Computed values

Q: What does r2SCAN+rVV10 give for Sn₂HfF₈ [#12] (remark: without LO-TO splitting)?
A: The highest zone-center phonon frequency is 600 cm-1.

Task: estimate the r2SCAN+rVV10 result for a ZrRu (100)/tetragonal HfO₂ (001) stack.
Answer: shortest distance across 2.08 Å and interface dipole 0.54 eV

Task: estimate the r2SCAN+rVV10 result for Co₂Lu₂Y₂Mg₃ [#12] (C2/m chemical order, 42% hetero-pairs) (remark: doubtful: it includes the strain energy of another functional's geometry).
Answer: energy relative to the P2/m order -8.179 meV/atom

Task: estimate the r2SCAN result for AuCuHf [#123].
Answer: magnetisation 0.001 T and spin polarisation at Fermi level -13 %

Task: estimate the r2SCAN shifted to the HSE06 gap result for NbCeO₄Cl [#12].
Answer: refractive index at long wavelengths 2.12, electronic permittivity 4.51, refractive index at 589 nm 2.27, birefringence at long wavelengths 0.152, birefringence at 589 nm 0.215 and Abbe number 7.6

Task: estimate the r2SCAN+rVV10 result for C₁₂H₂₈Cl₂CuN₄O₁₀ [#2].
Answer: other spins edge below the valence band top 0.91 eV and other spins edge above the conduction band bottom 2.83 eV

Q: What does r2SCAN give for Gd3WO6Cl3 [P63/m] (at 300 K)?
A: The frequency below which heat is carried in 100 nm grains (50%) is 55 cm-1 and the frequency below which heat is carried in 100 nm grains (90%) is 395 cm-1.

Task: estimate the PBEsol result for GaAlBaSe₄ [#40] (-1.5% uniaxial strain parallel to [001]).
Answer: static dielectric constant 10

Q: What does r2SCAN+rVV10 give for a neutral vacancy on the Ge sublattice (V_Ge) in alpha-GeTe (germanium-rich environment)?
A: The unrelaxed formation energy is 0.40 eV and the change of net moment is 0.0 μB.

Q: What does r2SCAN give for SnRuCoNb [#216]?
A: The magnetisation is 0.38 T.

Task: estimate the mTASK result for Bi on the Hf site (Bi_Hf) (site 4 of 4) in TaHf₄Se₅Te₅ [#156] (1 in every 12 substituted).
Answer: density of states within about 0.4 eV of the Fermi level 0.208 states/eV per atom

Task: estimate the r2SCAN result for Ni₁₂As₅ [#87].
Answer: mean Bader basin volume (Ni) 10.8 Å³ and mean Bader basin volume (As) 14.6 Å³

Q: What does r2SCAN give for Al₄Cu₂Ni [#139]?
A: The resistivity times mean free path along worst axis is 12.4 ×10⁻¹⁶ Ω m².

Task: estimate the r2SCAN result for Zn₃Pt₂ [#12].
Answer: plasma frequency 6.83 eV, rms Fermi velocity 9.15 ×10⁵ m/s, resistivity times mean free path 9.94 ×10⁻¹⁶ Ω m², lowest plasma frequency 5.91 eV, highest plasma frequency 7.47 eV and resistivity times mean free path along best axis 8.66 ×10⁻¹⁶ Ω m²

Task: estimate the PBEsol result for CuIr₂W [#139].
Answer: lowest optical phonon at the zone centre (negative if imaginary) 133.5 cm⁻¹

Q: What does HSE06 give for Al on Hf's site in Er2HfS5 [Pnma] (remark: 4f levels left out)?
A: The transition level above valence band (+1/-1) is 0.84 eV and the transition level below conduction band (+1/-1) is 1.24 eV.